Ra2AsPH2 in Pm by r²SCAN => energy relative to the composition-weighted average of RaAsH and RaPH in their R3m forms 2.360 meV/atom
C2H4N4 in Cc, No. 9 by r²SCAN+rVV10 => mean Bader atomic volume of carbon 8.5 Å³, mean Bader atomic volume of hydrogen 5.4 Å³, mean Bader atomic volume of nitrogen 13.3 Å³
CoHoC in P42/mmc, No. 131, at 2.5 GPa by r²SCAN => density of states N(E) averaged over approximately E_F ± 0.2 eV 1.773 states/eV per atom, spin polarization P close to the Fermi level -81.62 %, highest spin moment of any atom 3.672 Bohr magnetons
SnZnCs2TeSe3 in Cm, No. 8 by optB88-vdW => m_h* (harmonic average over directions) 0.598 mₑ